First-principles data

According to HSE06 hybrid DFT, Pb4SnS2Se3 (R3m) has a theoretical minimum vertical band gap of 0.582 eV.
According to r²SCAN shifted to the HSE06 gap, RuScBa₂O₆ (Fm3̄m, cubic) has a direct absorption coefficient at 589 nm of 0.00 per μm and an ideal PCE at 0.5 μm absorber thickness (direct transitions only) of 7.0 %.
According to DFT (PBEsol), Mn4NiAl5 (P4/mmm) (-1% biaxial strain in the (100) plane) has a volume of 12.3 A^3/atom.
At the r2SCAN meta-GGA level, beta-TiFeH (Pmma) shows an absorption cross section per particle volume (C_abs/V) for a small sphere immersed in water, 400 to 700 nm of 11 μm²/μm³ and an absorption cross section per particle volume (C_abs/V) for a small sphere immersed in water, 700 to 1350 nm of 6.3 μm²/μm³.
At the r²SCAN+rVV10 with dielectric-dependent hybrid r²SCAN band edges level, I4̄2d MgGeP₂(101)/I4̄2d AgGaS₂(101), coincidence cell 3 (remark: this method missed its lab check) shows a valence band step from AgGaS₂ to MgGeP₂ of 0.04 eV and a conduction band step from AgGaS₂ to MgGeP₂ of -0.35 eV.
At the r²SCAN+U level, V₁₃SrO₁₈ (P1, triclinic) shows a minimum V–O interatomic distance of 1.95 angstrom and a minimum Sr–O interatomic distance of 2.83 angstrom.
At the r²SCAN+D3(BJ)-ATM level, NiAs-type MgTe (P6₃/mmc, hexagonal) shows a lowest optical-branch frequency at the BZ center (negative for an imaginary mode) of 95.44 cm⁻¹, a mean clamped-ion dielectric constant of 7.597, a polarization-averaged long-wavelength refractive index of 2.756 and a double refraction (ne − no) of 0.013.
According to PBEsol+DMFT at 600 K with a fixed double counting, AlFe₈Nb₃ (P3m1, trigonal) (double counting: fixed, bands: pbesol, kelvin: 600) has a DMFT magnetic-ion character of the band-edge states (lesser of the two edge values, 0 if there is no gap or a broad band defines it) of 0.00 % and a mean persistent Fe moment (DMFT) of 1.12 μ_B.
At the M11 level, SrMnCl4 (P2/m) shows a maximum local spin moment of 4.788 μ_B.
According to r2SCAN meta-GGA, RbYSe₂O₆ (Pnma, orthorhombic) (evaluated at temperature T = 300 K) has a median vg (heat carriers, highest-κ direction) of 1.7 km s⁻¹ and a τ_median of heat carriers along the axis of largest κ of 4.5 ps.
At the DD-RSH-CAM level, S vacancy in Zn2SeS (P3m1) shows a trap level Et − Ev (0/2+) of 1.63 eV and a trap depth Ec − Et (0/2+) of 1.65 eV.
According to HSE06 hybrid DFT, Al₃Rh₂Nb (P4/mmm, tetragonal) (under biaxial strain of +2% in the (001) plane, other dimensions fixed) has a lowest optical-branch frequency at the BZ center (negative for an imaginary mode) of 107.5 cm⁻¹.
According to r²SCAN+rVV10, Fm3̄m Pt(111) on a P6₃/mcm Ta₅N₆(0001) substrate has a work per unit area to separate the interface into two free surfaces of 3.86 J/m2, a minimum interfacial distance of 2.50 angstrom and an interfacial contact potential of 1.78 eV.
At the DFT (PBEsol) level, a (110) slab of ordered Ba₀.₇₅Ca₀.₂₅ (thickness of about 14 Å, with substitution of the outermost Ba by Eu) shows a density of states within about 0.2 eV of the Fermi energy of 1.330 states/eV per atom, a degree of spin polarisation around EF of 18.90 % and a maximum local spin moment of 7.213 μ_B.
According to DFT-LDA, Cu₂PtPdO₄ (P2/m, monoclinic) (-3% strain applied along the [001] axis) has a volume of 10.5 A^3/atom.
At the r²SCAN+U level, Ba3Fe2HfO8 (P-3m1) shows a mean Fe spin magnetic moment including the spin polarization it induces of 5 μ_B.
According to r2SCAN meta-GGA, Zn₂Rh₂LaB (P4/mmm, tetragonal) has a bulk modulus B0 of 134 GPa.
According to PET-OMat-S (machine-learned potential), Ti₂NiTa (P4/mmm, tetragonal) has a lowest optical-branch frequency at the BZ center (negative for an imaginary mode) of 108.3 cm⁻¹.
According to DFT (PBEsol), SnCsF₂Br (Cm, monoclinic) (remark: without LO-TO splitting) has a highest-frequency Γ mode without LO–TO splitting of 388 cm⁻¹.
According to r2SCAN meta-GGA, Na₂Te₄O₉ (P1̄, triclinic) has a second-order elastic constant C24 of -1.8 GPa, a second-order elastic constant C25 of 3.9 GPa, a second-order elastic constant C26 of -6.4 GPa, a second-order elastic constant C34 of -14.6 GPa, a second-order elastic constant C35 of 9.8 GPa and a second-order elastic constant C36 of -4.4 GPa.
According to HSE06 hybrid DFT, CuRb₃O₂ (P2₁/c, monoclinic) has a theoretical band gap of 3.06 eV.
According to r2SCAN meta-GGA, the RuSi₂(110) surface (Cmce, orthorhombic) has a surface energy of 1.60 J/m2.
At the a learned potential level, amorphous 68.4SiO₂–31.6La₂O₃ (mol%) shows a density (d) of 4.467 g/cm³, a number density (ρN) of 67.837 atoms/nm³ and a mean coordination number (CN) of cations of 5.615.
According to r²SCAN + SOC, Ni₅CoV₂ (Pbam, orthorhombic) has a V orbital moment for magnetization along the b axis of -0.013 μ_B and a V orbital moment for magnetization along the a axis of -0.014 μ_B.